Calculated properties

We ran LDA on HfZrPtSe6 in P3m1 and found that its conventional cell volume (9 atoms) is 199.0 Å³.

We ran r2SCAN on CuAgMgSiSe2Te2 in C2, #5 and found that its unit cell volume (Z = 2) is 420.4 Å³.

We ran r2SCAN on Pb4ZnBeSi4O14 in P-4, #81 and found that its cell volume V (Z = 1) is 324.7 Å³.

We ran HSE06 on Pd2CuSn in P4/mmm, #123 and found that its cell volume V is 61.66 Å³ and its number of atoms in the cell is 4.

When Sn3Ge2C in I-4m2, #119 is calculated with mBEEF, the volume of the unit cell is 290.5 Å³, the number of formula units Z is 2 and the volume per atom is 24.21 Å³.

We ran PBEsol on rhombohedral Bi in R-3m and found that its volume of the unit cell (hexagonal axes) is 206.3 Å³ and its number of atoms in the cell is 6.

When Cd8Zn4SeS7Te4 in P1 is calculated with r2SCAN, the unit cell volume is 637.4 Å³ and the number of formula units Z is 1.

We ran PBEsol on FeTi2Ga2 in P4/mbm and found that its volume of the unit cell (Z = 2) is 145.7 Å³ and its volume per atom is 14.57 Å³.

We ran r2SCAN on AgHf3Ti8S16 in P-3m1, #164 and found that its unit cell volume is 527.2 Å³ and its number of atoms in the cell is 28.

When RuNiRh in I4mm, #107 is calculated with TM, the conventional cell volume is 75.91 Å³, the number of formula units Z is 2 and the volume per atom is 12.65 Å³.

When CuSiP2 in I-42d, #122 is calculated with r2SCAN, the volume of the unit cell (Z = 4) is 283.7 Å³.

When L12 TaRh3 in Pm-3m, #221 is calculated with PBEsol, the unit cell volume (4 atoms) is 56.88 Å³.

We ran r2SCAN on In4GeO3 in I4/mmm, #139 and found that its volume of the unit cell is 265.9 Å³ and its number of formula units Z is 2.

We ran r2SCAN on Cs5AuSOSe in P4mm, #99 and found that its unit cell volume is 396.1 Å³, its number of atoms in the cell is 9 and its volume per atom is 44.01 Å³.

We ran LDA on In4P3As in R3m, #160 and found that its cell volume (hexagonal axes) is 608.0 Å³ and its number of formula units Z is 3.

We ran PBEsol on Mn3Fe4 in I4/mmm, #139 and found that its unit cell volume is 150.0 Å³ and its number of atoms in the cell is 14.

When Hg2Mg2Zn2SSe5 in Cm, #8 is calculated with r2SCAN, the unit cell volume (24 atoms) is 611.4 Å³.

We ran r2SCAN+rVV10 on Cs2RhBr6 in Fm-3m and found that its conventional cell volume (Z = 4) is 1169 Å³.

When As3SbSe2Te4 in R3m is calculated with HSE06+D3(BJ), the cell volume (hexagonal axes) is 757.6 Å³ and the number of formula units Z is 3.

When HfVF6 in Fm-3m, #225 is calculated with PBE0, the unit cell volume is 542.7 Å³, the number of formula units Z is 4 and the volume per atom is 16.96 Å³.

When Ir2CuAl in Fm-3m is calculated with MS0, the unit cell volume is 206.1 Å³, the number of atoms in the cell is 16 and the volume per atom is 12.88 Å³.

We ran PBEsol on TiCoGe in Pnma, #62 and found that its cell volume is 160.3 Å³ and its number of atoms in the cell is 12.

We ran HSEsol on Ti4Pt2Si3Ge in Amm2 and found that its volume of the conventional unit cell is 289.7 Å³ and its number of atoms in the cell is 20.

When SrGe2 (strontium digermanide) in P-3m1, #164 is calculated with HSEsol, the unit cell volume (3 atoms) is 73.83 Å³.